Calculated properties

Compound; Space group; Theory; Result
Ni₄Pd₃Cu intermetallic; P4mm; PBEsol+DMFT at 600 K with a fixed double counting, paramagnetic; "m*/m_DFT from DMFT 2.06; linear specific-heat coefficient γ (DMFT, per f.u.) 73.9 mJ/(mol K²); DMFT long-time local moment along one axis in the paramagnetic state, maximum over sites 0.50 Bohr magnetons"
barium iridium oxide Ba₂Ir₃O₈; C2/m; PBEsol+DMFT at 600 K, paramagnetic; "m*/m_DFT from DMFT 1.56; linear specific-heat coefficient γ (DMFT, per f.u.) 62.0 mJ/(mol K²); instantaneous local moment from dynamical mean-field theory 1.378 Bohr magnetons; DMFT local moment m_loc on long timescales 0.45 Bohr magnetons; charge gap of the paramagnetic DMFT solution 0.0 eV"